Simulation summary

[r2SCAN+U+rVV10] α-sodium manganese(III) oxide: unit-cell volume (Z = 2) = 85.12 Å³
[DFT-r2SCAN] ordered SrMg0.5Hg0.5As2 in I-4m2, No. 119: cell volume = 396.4 Å³, number of atoms in the cell = 16